DFT results

formula  space group  functional  density ρ [g/cc]  formation energy with respect to competing phases [meV/atom]  atomisation energy per atom [eV atom⁻¹]  total density of states (TDOS) at EF [per eV per atom]
K2RhO3  Cmcm  r2SCAN  3.84  113  3.79  0.52